Simulation summary

B2 YbCd / DFT (r2SCAN) / mean linear thermal expansion at 300 K 17.0 ppm/K / mean linear thermal expansion from 300 to 1000 K 17.4 ppm/K / fully quasi harmonic thermal expansion at 300 K 18.6 ppm/K / electrons part of thermal expansion 0.2 ppm/K / mean Gruneisen parameter at 300 K 1.36 / thermal pressure at 300 K 2.2 MPa/K
delafossite CoPdO2 (R-3m) / r2SCAN+U / mean linear thermal expansion at 300 K 5.9 ppm/K / mean linear thermal expansion from 300 to 1000 K 7.5 ppm/K / fully quasi harmonic thermal expansion at 300 K 6.1 ppm/K / mean Gruneisen parameter at 300 K 1.34 / thermal pressure at 300 K 3.8 MPa/K / zero point swelling 0.74 % of volume